First-principles data

Compound  Symmetry  Method  Conventional cell volume (7 atoms) [Å³]
ZrMoO5  Pm  CHGNet 0.3.0+D3(BJ) (machine-learned potential)  97.41